compound; space group; method; remark; result
titanium tungsten nitride TiW2N3; No. 187; GGA-PBE; -; "unit-cell volume (6 atoms) 61.06 Å³; volume per atom 10.18 Å³"
L12 PtPd3; -; GGA-PBEsol; -; unit-cell volume (4 atoms) 58.53 Å³
lithium calcium arsenide LiCaAs; No. 129; r2SCAN meta-GGA; -; unit-cell volume (6 atoms) 170.6 Å³
PdIn2 intermetallic; No. 225; HSE06 hybrid DFT; -; "unit-cell volume 262.4 Å³; number of formula units Z 4; volume per atom 21.87 Å³"
vanadium tungsten oxide VWO5; No. 107; GGA-PBEsol; -; "unit-cell volume 231.0 Å³; number of formula units Z 2"
manganese sulfide MnS2; No. 164; r2SCAN+rVV10; -; "unit-cell volume (3 atoms) 54.96 Å³; volume per atom 18.32 Å³"
NiSiO3; No. 15; rigid-ion Morse (force field); -; "unit-cell volume (40 atoms) 438.2 Å³; volume per atom 10.95 Å³"
Li8PoO6; No. 148; r2SCAN meta-GGA; -; "unit-cell volume (hexagonal axes) 432.4 Å³; number of formula units Z 3"
gallium antimonide GaSb; No. 166; r2SCAN+rVV10; -; "unit-cell volume (hexagonal axes) 341.6 Å³; number of atoms in the cell 12"
barium strontium boride Ba2SrB18; No. 123; r2SCAN meta-GGA; -; "unit-cell volume 228.9 Å³; number of formula units Z 1"
BaIn4; I4/mmm; RPBE; -; "unit-cell volume 328.9 Å³; number of atoms in the cell 10"
PtGaAl intermetallic; No. 216; r2SCAN meta-GGA; -; "unit-cell volume 206.9 Å³; number of atoms in the cell 12"
Co4FePtNi12; P-1; GGA-PBEsol; -; "unit-cell volume 193.4 Å³; number of formula units Z 1"
indium tin bismuth telluride In4SnBi2Te; No. 8; r2SCAN+rVV10; -; "unit-cell volume 464.3 Å³; number of formula units Z 2"
Ta4Ni5Si3; Amm2; GGA-PBE; -; "unit-cell volume 314.9 Å³; number of atoms in the cell 24; volume per atom 13.12 Å³"
AlSF; No. 131; GGA-PBEsol; -; "unit-cell volume 84.48 Å³; number of formula units Z 2; volume per atom 14.08 Å³"
TiCu3S4; P-43m; DFT-LDA; -; unit-cell volume (8 atoms) 148.3 Å³
hafnium tin sulfide HfSnS2; No. 194; r2SCAN+rVV10; -; "unit-cell volume 182.7 Å³; number of atoms in the cell 8; volume per atom 22.84 Å³"
indium gallium antimonide In3GaSb4; No. 215; r2SCAN meta-GGA; -; "unit-cell volume 268.7 Å³; number of formula units Z 1; volume per atom 33.59 Å³"
lead zinc selenide PbZnSe2; No. 160; r2SCAN+rVV10; -; "unit-cell volume (hexagonal axes) 321.3 Å³; number of formula units Z 3"
cotunnite HfO2; No. 62; GGA-PBEsol; -; "unit-cell volume 116.0 Å³; number of formula units Z 4"
Mg3TeS2; No. 9; r2SCAN+rVV10; -; "unit-cell volume (Z = 4) 615.8 Å³; volume per atom 25.66 Å³"
Ta3Sn intermetallic; No. 123; r2SCAN meta-GGA; -; "unit-cell volume 74.12 Å³; number of formula units Z 1"
NbSi5C3Ge3; P3m1; PET-OMAD-S (machine-learned potential); -; "unit-cell volume 186.1 Å³; number of formula units Z 1"
thallium vanadium sulfide TlV2S4; No. 44; r2SCAN meta-GGA; -; "unit-cell volume 294.0 Å³; number of formula units Z 2"
magnesium sulfide MgS; No. 216; vdW-DF-cx; -; unit-cell volume (8 atoms) 182.6 Å³
CaBe2Ge2-type LaNi2As2; -; PET-OMat-S (machine-learned potential); -; unit-cell volume (Z = 2) 172.3 Å³
Pd6CuAu2Zn3 intermetallic; No. 65; GGA-PBEsol; -; "unit-cell volume (Z = 2) 343.2 Å³; volume per atom 14.30 Å³"
Sr2Cu(SeO3)3; No. 2; r2SCAN+U; -; "unit-cell volume 448.8 Å³; number of atoms in the cell 30"
Cs2MnFeC6N6; Fm-3m; GGA-PBEsol; -; unit-cell volume (64 atoms) 975.9 Å³
ordered Zr0.5Ti0.5N; No. 123; GGA-PBE; -; "unit-cell volume (4 atoms) 44.07 Å³; volume per atom 11.02 Å³"
MnCo4Al2In; Pmmm; r2SCAN meta-GGA; doubtful; "unit-cell volume 99.94 Å³; number of formula units Z 1"